hexagonal BaMo3Te3 [P63/m] by r2SCAN+rVV10 → vibrational entropy (50 K) 35.0 J/(mol K), vibrational entropy (100 K) 100.8 J/(mol K), vibrational entropy (200 K) 199.5 J/(mol K), vibrational entropy (298 K) 264.6 J/(mol K), vibrational entropy (600 K) 383.6 J/(mol K), vibrational entropy (1000 K) 472.5 J/(mol K)
tetragonal SrMoNiP2 [I-4m2] by PBEsol+DMFT → electronic heat capacity coefficient γ 5.405 mJ/(mol K²)